First-principles data

Task: estimate the PET-OMAD-S+D3(BJ) (machine-learned potential) result for orthorhombic Ga$_4$PAs$_3$ [#38].
Answer: unit-cell volume 341.8 Å³, number of formula units Z 2 and volume per atom 21.36 Å³